DFT results

## Sr3Sc2Ir2O12 (space group P42/n)
DFT (r2SCAN) results
volume of the unit cell (38 atoms): 500.1 Å³

## ilmenite-type CaO$_3$Sn
hybrid DFT (HSE06) results
unit cell volume (hexagonal axes, 30 atoms): 400.5 Å³

## Th2Bi3Te (space group P4mm)
r2SCAN+rVV10 results
cell volume (6 atoms): 189.2 Å³

## TiCuAl4 (space group I4/mmm)
DFT (r2SCAN) results
volume of the conventional unit cell (Z = 2): 221.6 Å³
volume per atom: 18.47 Å³

## Ag$_2$LiSe$_4$Ta (space group P$\bar{4}$2m)
DFT-PBEsol results
conventional cell volume (Z = 1): 229.5 Å³

## InAl2P2As (space group P63mc)
DFT-PBEsol results
cell volume V: 273.4 Å³
number of atoms in the cell: 12
volume per atom: 22.78 Å³

## Ba$_2$InPSb (space group P2$_1$/m)
PET-OMat-S (machine-learned potential) results
cell volume (Z = 2): 370.6 Å³
volume per atom: 37.06 Å³

## I$_4$PdRbTl (space group Pmmm)
vdW-DF-cx results
unit-cell volume: 290.0 Å³
number of formula units Z: 1
volume per atom: 41.43 Å³

## WVC2 (space group P-6)
r2SCAN+SOC results
cell volume V: 126.9 Å³
number of atoms in the cell: 12
volume per atom: 10.57 Å³

## 3R-S$_2$W
rev-vdW-DF2 results
unit cell volume (hexagonal axes, 9 atoms): 161.7 Å³

## GaTe (space group Pm$\bar{3}$m)
DFT (r2SCAN) results
cell volume: 50.06 Å³
number of atoms in the cell: 2

## AgCuS (space group P4/nmm)
DFT-PBEsol results
cell volume V: 92.26 Å³
number of formula units Z: 2